[r²SCAN+rVV10] tetragonal SnMg₂Se₄ in I4̄, #82: volume = 27.5 Å³ per atom
[RPBE] AlB2-type ZrB₂, at 5 GPa: electronic density of states near the Fermi level (within about 0.2 eV) = 0.099 states/eV per atom, free-carrier plasma energy averaged over all directions = 4.445 eV, in-plane Drude plasma frequency = 4.500 eV, Drude plasma frequency for light polarized along c = 4.333 eV, ρ0λ averaged over transport directions = 22.66 10⁻¹⁶ Ω m², ρ0λ within the basal plane = 22.17 10⁻¹⁶ Ω m²
[r²SCAN] K2NiF4-type SnSr₂O₄ in I4/mmm, #139, under biaxial strain of +2% in the (001) plane: (001) out-of-plane strain = -1.230 %
[r²SCAN] tetragonal ZnRuLu₂ in P4/mmm, #123: volume = 19.2 Å³ per atom